{"formula": "Sn3Li2GeTe6", "sg": "C2/m", "xc": "r2SCAN", "volume [Å³/atom]": 28.1}
{"formula": "VCu3Te2S2", "sg": "Cmm2", "xc": "r2SCAN", "remark": "without LO-TO splitting", "highest zone-center phonon frequency [cm-1]": 433}
{"formula": "Ba2Li4AsP3", "sg": "Amm2", "xc": "PBEsol", "mean distance from P to its 5 nearest neighbours [Å]": 2.545}
{"formula": "GeSi5", "sg": "C2", "xc": "HSE06", "computed widest gap near the Fermi level [eV]": 1.070, "computed gap between filled and empty levels [eV]": 1.070}
{"formula": "pilsenite (Bi4Te3)", "xc": "r2SCAN+D4", "bulk modulus [GPa]": 34}
{"formula": "Co2MgSr3O6", "sg": "C2", "xc": "r2SCAN", "remark": "not the ground state", "density [g/cm³]": 4.575, "mean distance to the nearest neighbour [Å]": 2.054, "lattice constant a [Å]": 9.828, "lattice constant b [Å]": 5.661, "lattice constant c [Å]": 6.537, "β of the conventional cell [°]": 90.10}
{"formula": "HgAg2GeSe4", "sg": "I-42m", "xc": "r2SCAN+rVV10", "reflectance (450 nm) [%]": 24, "reflectance (550 nm) [%]": 30, "reflectance (633 nm) [%]": 29, "reflectance (650 nm) [%]": 30}
{"formula": "CuGeO3", "case": "lithium on the copper site in a sheet, 1 in 6", "xc": "HSE06", "computed gap between filled and empty levels [eV]": 0.858, "net spin moment of the cell [μB]": 4, "largest spin moment on one atom [μB]": 0.760}
{"formula": "NbLaBa2O6", "sg": "I4/m", "case": "-1.6% uniaxial strain along [100]", "xc": "r2SCAN+rVV10", "energy relative to the unstrained cell [meV/atom]": 1.696, "uniaxial stress, positive in tension [GPa]": -2.115}
{"formula": "BaCaGe", "sg": "P4/nmm", "xc": "r2SCAN", "mean on site force constant (Ba) [N/m]": 41, "mean on site force constant (Ca) [N/m]": 71, "mean on site force constant (Ge) [N/m]": 60}
{"formula": "C4H4CaO6", "sg": "C2/c", "case": "Cl on O's site, site 8f at 0.1 0.46 0.8", "xc": "r2SCAN+rVV10 with HSE06 band edges", "zero phonon line (hole capture at charge 0) [eV]": 3.65, "relaxation energy (hole capture at charge 0) [eV]": 2.57, "mean phonon energy (hole capture at charge 0) [meV]": 61, "lower bound on the Huang Rhys factor (hole capture at charge 0)": 42.5, "classical barrier to nonradiative capture (hole capture at charge 0) [eV]": 0.11, "emission peak if radiative (hole capture at charge 0) [eV]": 1.08}
{"formula": "Ta4GaC2As", "sg": "P-6m2", "xc": "MACE-MPA-0 (machine-learned potential)", "remark": "without LO-TO splitting", "highest zone-center phonon frequency [cm-1]": 536}